tetragonal Fe2 Ga9 [I4/mmm, tetragonal], transition: Néel by PBE force theorem, Monte Carlo => antiferromagnetic ordering temperature T_N (force theorem) 237 K